Simulation summary

Crystal	Theory	Result
Al(100) grown on CdZnTe₂(001) [zincblende (100)]	r2SCAN+rVV10	d_min (film–substrate) 2.61 Å; interface dipole barrier -0.164 eV
P-62m TaN(11-20) on Fm-3m GeTe(100)	r2SCAN+rVV10	d_min (film–substrate) 1.99 Å
Tb(0001) grown on hexagonal GaN(0001)A	r2SCAN+rVV10	d_min (film–substrate) 2.13 Å; interface dipole barrier -2.28 eV
SiO₂(101) (P4₁2₁2) grown on Zn₂PN₃(100)	r2SCAN+rVV10	d_min (film–substrate) 1.80 Å
V(100) grown on cubic SrZrO₃(100)	r2SCAN+rVV10	d_min (film–substrate) 2.03 Å; interface dipole barrier 1.68 eV
SiO₂(101) (P4₁2₁2) grown on Nb₂O₅(100)	r2SCAN+rVV10	d_min (film–substrate) 1.63 Å
ScS(100) grown on NaF(100)	r2SCAN+rVV10	d_min (film–substrate) 2.98 Å; interface dipole barrier 0.668 eV
NbAu₂(101̄0) grown on CaTe(100)	r2SCAN+rVV10	d_min (film–substrate) 2.76 Å; interface dipole barrier 1.18 eV